{"formula": "tetragonal V₂IrPd", "sg": "P4/mmm", "xc": "r²SCAN", "absorption of a small sphere in water (400 to 700 nm) [μm²/μm³]": 9.6, "absorption of a small sphere in water (700 to 1350 nm) [μm²/μm³]": 3.1}